Simulation summary

When Pt (111) on LaInO3 (100) is calculated with r2SCAN+rVV10 (remark: this method failed a lab check: a work of adhesion's change between two substrates), the ideal work of separation (W_sep) is 1.69 J m-2, the W_adh (upper limit 2 × metal surface energy) is 1.69 J m-2 and the equilibrium contact angle is 101 deg.
We ran r2SCAN+rVV10 on Mo (110) on rutile-type SiO2 (110) (remark: this method failed a lab check: a work of adhesion's change between two substrates) and found that its ideal work of separation (W_sep) is 1.66 J m-2, its W_adh (upper limit 2 × metal surface energy) is 1.66 J m-2 and its equilibrium contact angle is 121 deg.
We ran r2SCAN+rVV10 on K(110) on TaC(001) (rock salt structure) and found that its ideal work of separation (W_sep) is 0.650 J m-2, its W_adh (upper limit 2 × metal surface energy) is 0.265 J m-2, its equilibrium contact angle is 0 deg and its interfacial distance is 2.95 Å.
When a film of cubic PbS (100) on tetragonal Ca4As2O (001) is calculated with r2SCAN+rVV10, the separation work is 0.666 J m-2, the shortest interatomic distance across the interface is 2.78 Å and the interface dipole Δ is 0.664 eV.
We ran r2SCAN+rVV10 on a film of L21 Co2FeGa (111) on trigonal BaMg2As2 (0001) (remark: this method failed a lab check: work of separation) and found that its separation work is 2.23 J m-2.
When a film of fcc Pt (111) on rhombohedral Al2O3 (0001) is calculated with r2SCAN+rVV10 (remark: this method failed a lab check: work of separation), the separation work is 1.79 J m-2.
When a film of cubic GaN (110) on SnSe (100) [Pnma] is calculated with r2SCAN+rVV10, the separation work is 0.89 J m-2, the shortest interatomic distance across the interface is 2.32 Å and the interface dipole Δ is 0.50 eV.
When Fd-3m La2Zr2O7(110) on Pna21 CdP2(100) is calculated with r2SCAN+rVV10, the separation work is 0.57 J m-2, the shortest interatomic distance across the interface is 2.21 Å and the interface dipole Δ is -0.89 eV.